Simulation summary

Crystal  Space group  Theory  Largest atomic magnetic moment [μB]  Saturation magnetization [T]  Magnitude of the spin polarisation P at the Fermi energy [%]  FM stabilisation energy against the most favourable competing order [meV per magnetic atom]
LuYMn2Co8  P6/mmm  r2SCAN meta-GGA  3.27  1.32  60  100